{"compound": "C7H6ClN3O4S2", "space_group": "P1", "method": "HSE06+BSE", "binding energy E_bind of the lowest momentum-direct exciton [eV]": 1.579, "excitation energy of the lowest-lying bright excitonic state [eV]": 3.199, "refractive index at 589 nm including excitonic effects": 1.935}
{"compound": "monoclinic ZrO2", "system": "uniaxial [010] strain of -3.6%, laterally clamped", "method": "G0W0+BSE", "binding energy E_bind of the lowest momentum-direct exciton [eV]": 0.531, "excitation energy of the lowest-lying bright excitonic state [eV]": 5.677, "refractive index at 589 nm including excitonic effects": 2.251, "measured": "unstrained ZrO2 (baddeleyite, P21/c): refractive index = 2.17 (at 589 nm)"}